Computed values

Pa₄H₁₅ (I-43d) | r2SCAN meta-GGA | states at Fermi level with spin-orbit coupling: 0.31 per eV per atom
Ca₂NiAu₃Ga₄ (P-4m2) | r2SCAN meta-GGA | states at Fermi level with spin-orbit coupling: 0.43 per eV per atom
La₈Rh₃IrAu₄ (R-3m) | r2SCAN meta-GGA | states at Fermi level with spin-orbit coupling: 0.43 per eV per atom
RhPtZn3Sn2 (P63/mmc) | r2SCAN meta-GGA | states at Fermi level with spin-orbit coupling: 0.33 per eV per atom
CuAg₁₂Au₃ (P4/mmm) | r2SCAN meta-GGA | states at Fermi level with spin-orbit coupling: 0.26 per eV per atom
VSn₂ (P6₂22) | r2SCAN meta-GGA | states at Fermi level with spin-orbit coupling: 0.72 per eV per atom
Zr₆SnN (R-3) | r2SCAN meta-GGA | states at Fermi level with spin-orbit coupling: 0.51 per eV per atom
FeCu₄Au₅ (P4/mmm) | r2SCAN meta-GGA | states at Fermi level with spin-orbit coupling: 0.38 per eV per atom